Simulation summary

| compound | space group | functional | result |
|---|---|---|---|
| CrSiO2 | P2/c, no. 13 | r²SCAN+U | unit-cell volume (8 atoms) 85.36 Å³; volume per atom 10.67 Å³ |
| CdHg<sub>3</sub>STe<sub>3</sub> | Pmm2 | PBEsol | unit-cell volume 255.5 Å³; number of formula units Z 1 |
| Cd<sub>2</sub>AsSe<sub>4</sub>F | P2<sub>1</sub>/m | r²SCAN+rVV10 | unit-cell volume 1692 Å³; number of atoms in the cell 64 |
| ErAlO3 | Pnma | r2SCAN | unit-cell volume (Z = 4) 199.8 Å³ |
| yttrium scandium carbide Y<sub>2</sub>Sc<sub>6</sub>C | Fm-3m | SevenNet-0 (machine-learned potential) | unit-cell volume 885.2 Å³; number of formula units Z 4 |
| In<sub>4</sub>Al<sub>2</sub>P<sub>3</sub>Sb<sub>3</sub> | P3m1 | MACE-MPA-0 (machine-learned potential) | unit-cell volume 349.3 Å³; number of formula units Z 1 |
| K<sub>4</sub>SbNbO<sub>6</sub> | P3 | PBE | unit-cell volume (12 atoms) 216.7 Å³ |
| hafnium tantalum nitride Hf<sub>3</sub>TaN<sub>3</sub> | R3m | HSEsol | unit-cell volume (hexagonal axes, 21 atoms) 265.4 Å³ |